First-principles data

CaTiIrAl [P4/nmm] / r²SCAN / energy relative to the ordered F-43m structure 98.71 meV/atom